{"formula": "L12 Pt3In", "xc": "r2SCAN", "remark": "metallic, and in good metals electrons carry most of the heat", "electronic thermal conductivity by Wiedemann Franz at 300 K [W/(m K)]": 35, "bulk over shear modulus": 3.26, "longitudinal sound speed [km/s]": 4.15, "transverse sound speed [km/s]": 1.94, "mean sound speed [km/s]": 2.18, "Debye temperature [K]": 257, "minimum lattice thermal conductivity [W/(m K)]": 0.70, "experiment": "Debye temperature 272 K (Cu3Au type, calorimetric, extrapolated to 0 K)"}
{"formula": "CaPdIn4", "sg": "Cmcm, No. 63", "xc": "r2SCAN", "remark": "metallic, and in good metals electrons carry most of the heat", "electronic thermal conductivity by Wiedemann Franz at 300 K [W/(m K)]": 46, "bulk over shear modulus": 2.25, "longitudinal sound speed [km/s]": 3.70, "transverse sound speed [km/s]": 1.96, "mean sound speed [km/s]": 2.19, "Debye temperature [K]": 227, "minimum lattice thermal conductivity [W/(m K)]": 0.51}
{"formula": "YPt3P", "sg": "P4mm, No. 99", "xc": "r2SCAN", "remark": "metallic, and in good metals electrons carry most of the heat", "electronic thermal conductivity by Wiedemann Franz at 300 K [W/(m K)]": 23, "bulk over shear modulus": 2.56, "longitudinal sound speed [km/s]": 4.55, "transverse sound speed [km/s]": 2.31, "mean sound speed [km/s]": 2.58, "Debye temperature [K]": 297, "minimum lattice thermal conductivity [W/(m K)]": 0.76}
{"formula": "ZrTiN2", "sg": "P4/mmm, No. 123", "case": "temperature: 300 K", "xc": "r2SCAN", "remark": "metallic, and in good metals electrons carry most of the heat; the lattice part leaves out scattering by electrons, so may be too high", "electronic thermal conductivity by Wiedemann Franz at 300 K [W/(m K)]": 29, "lattice thermal conductivity (a) [W/(m K)]": 22, "lattice thermal conductivity (b) [W/(m K)]": 22, "lattice thermal conductivity (c) [W/(m K)]": 20}